First-principles data

At the r2SCAN level, FeRhAs4 (P2/m) shows an average net Bader charge per Fe atom of 0.34 e, an average net Bader charge per Rh atom of -0.10 e and an average net Bader charge per As atom of -0.06 e.
According to HSE06, a Ti_Al center in amorphous LaAlO3 (mean over sites) (remark: this method failed its lab check; a learned potential made the glass) has an effective Hubbard U in charge state 0 of 1.23 eV.